Crystal; Space group; Case; Method; Remark; Result; experiment
3C-SiC; -; migration of the F interstitial, q=-1; RPA+ on HSE06's orbitals; "At the lowest form or the saddle a carrier is only weakly bound, and spreads over much of the supercell; At the highest saddle the closed shell isn't the lowest electronic state; r2SCAN's value in the smaller cell, where this and the later corrections are taken, differs from the larger cell's by 0.34 eV; HSE06's gap at that k-point is only 0.24 eV in one structure, and the RPA is unsure at small gaps; HSE06's own value at that k-point differs by 0.45 eV from that with the cell's usual sampling, so the defect's levels disperse or its state differs; The program warned of excitonic_instability and gap_may_close; this method missed its lab check"; E_mig for diffusion in three dimensions 2.93 eV; -
Ti; P63/mmc; Ta migration by the vacancy mechanism, hcp, on Ti's site, paired with a vacancy of Ti; DFT (r2SCAN); -; "barrier to long-range migration in three dimensions 0.59 eV; maximum E_saddle among steps that move the dopant 0.59 eV; diffusion activation energy 2.87 eV; vacancy formation energy 2.34 eV; E_bind of the vacancy-impurity complex (attractive if > 0) 0.07 eV"; Ti (β, Im-3m): activation energy of diffusion = 3.209 eV (for Ta, above about 1200 C, radioactive tracer)
corundum Al2O3; -; migration of the Cr interstitial, q=+3, unpaired electrons: 3; DFT (r2SCAN); "1 of the search's elastic bands or relaxations gave no result, which could hide a lower path; this method missed its lab check"; barrier height for migration in the [0 0 1] direction 3.34 eV; -
MgO; -; diffusion of O-site Cl via O vacancies, q=+3; hybrid DFT (HSE06); -; "barrier to long-range migration in three dimensions 2.07 eV; maximum E_saddle among steps that move the dopant 2.07 eV"; -
Si; -; B migration by the vacancy mechanism, diamond-cubic, on Si's site, paired with a vacancy of Si, charge 0, unpaired electrons: 1; RPA+ on HSE06's orbitals; "The program warned of gap_may_close and lost_moment; this method missed its lab check"; E_mig for diffusion in three dimensions 2.36 eV; -
tetragonal Mn2Ba2OSe2F2; I4/mmm; migration of the F interstitial, ion charge: -1, path: the easiest; r2SCAN on a learned potential's paths; -; migration barrier 0.39 eV; -
GaP; F-43m; Mg migration by the interstitial mechanism, zinc-blende, charge +2; hybrid DFT (HSE06); -; barrier to long-range migration in three dimensions 1.05 eV; -
wurtzite BeO; P63mc; migration of the Cr interstitial, q=+3, unpaired electrons: 3; hybrid DFT (HSE06); -; migration barrier in the (0 0 1) plane 2.01 eV; -
Ba3SrTi4O12; I4mm; O migration by the vacancy mechanism, charge: -2, path: the easiest; r2SCAN on a learned potential's paths; -; migration barrier 0.81 eV; -
η-carbide-type Ni2Ti4O; -; migration of the O interstitial, path: the easiest; r2SCAN on a learned potential's paths; -; migration barrier 1.95 eV; -
GaN; -; migration of the Pd interstitial, q=+2, unpaired electrons: 2; CCSD(T) embedded in RPA+; "If the spin changes on the way, to 0 unpaired electrons, the barrier in r2SCAN could be as low as 0.41 eV; If the spin changes on the way, to 0 unpaired electrons, the barrier in HSE06 could be as low as 0.44 eV; The program warned of embedding_open_shell_cut; this method missed its lab check"; migration barrier in the (0 0 1) plane 0.71 eV; -
zinc-blende BAs; -; migration of the N interstitial, q=+1; CCSD(T) embedded in RPA+; "The program warned of gap_may_close; The region's orbitals weren't clearly set apart from the rest in both structures, so the two regions may not be alike; this method missed its lab check"; E_mig for diffusion in three dimensions 1.59 eV; -
polar orthorhombic HfO2; -; migration of the Be interstitial, q=+2; RPA+ on HSE06's orbitals; this method missed its lab check; barrier height for migration in the [0 0 1] direction 0.87 eV; -
rhombohedral TaLiO3; R3c; migration of the Ca interstitial, q=+2; DFT (r2SCAN); In r2SCAN the search met a form with two or more host atoms on other elements' sites, 3.2 eV under the path's top; barrier to long-range migration in three dimensions 4.59 eV; -
tetragonal Cr2ScAgO8; I-4m2; Ag diffusion via vacancies, ion charge: 1, path: the easiest; r2SCAN on a learned potential's paths; -; migration barrier 1.59 eV; -
ZnSe; -; diffusion of Zn-site Si via Zn vacancies, q=0; DFT (r2SCAN); -; "barrier to long-range migration in three dimensions 2.16 eV; maximum E_saddle among steps that move the dopant 2.16 eV"; -
bulk 2H-WS2; -; migration of the Co interstitial, q=0, unpaired electrons: 1; RPA+ on HSE06's orbitals; "The program warned of gap_may_close; this method missed its lab check"; migration barrier in the (0 0 1) plane 0.90 eV; -
diamond-cubic C; -; migration of the As interstitial, q=-1; hybrid DFT (HSE06); "The program warned of excitonic_instability at the lowest form or on the highest hop, so an electronic state may not be the lowest; At the highest saddle the closed shell isn't the lowest electronic state; If the spin changes on the way, to 2 unpaired electrons, the barrier in r2SCAN could be as low as 7.31 eV; If the spin changes on the way, to 2 unpaired electrons, the barrier in HSE06 could be as low as 7.57 eV; r2SCAN's value in the smaller cell, where this and the later corrections are taken, differs from the larger cell's by 0.47 eV"; E_mig for diffusion in three dimensions 8.18 eV; -
trigonal Mn2Na14O9; P-3; Na diffusion via vacancies, ion charge: 1, path: the easiest; HSE06 on a learned potential's paths; -; migration barrier 0.57 eV; -
rock-salt BaO; Fm-3m; O migration by the vacancy mechanism, charge: -2, path: the easiest; r2SCAN on a learned potential's paths; -; migration barrier 0.81 eV; -
cubic ordered Mg0.25Zn0.75Se; P-43m; migration of the Mg interstitial, ion charge: 2, path: the easiest; r2SCAN on a learned potential's paths; -; migration barrier 0.80 eV; -
AlAs; -; migration of the Hf interstitial, q=+1, unpaired electrons: 3; DFT (r2SCAN); If the spin changes on the way, to 1 unpaired electrons, the barrier in r2SCAN could be as low as 1.39 eV; barrier to long-range migration in three dimensions 2.07 eV; -
monoclinic ZrO2; -; diffusion of O-site S via O vacancies, q=+2; RPA+ on r2SCAN's orbitals; this method missed its lab check; migration barrier in the (1 0 0) plane 2.40 eV; -
ordered crystalline ZnGaInO4; P2/m; migration of the vanadium interstitial, q=+4, unpaired electrons: 1; hybrid DFT (HSE06); In r2SCAN a form with the displaced host atom further from the guest, or the host further rearranged, lies up to 0.4 eV below the lowest compact form; ΔE_m ([0 1 0] direction) 1.15 eV; -